| crystal | space group | method | unit cell volume [Å³] | number of atoms in the cell | volume per atom [Å³] |
|---|---|---|---|---|---|
| Ta3Ru | Pm-3n | LDA | 130.1 | 8 | 16.27 |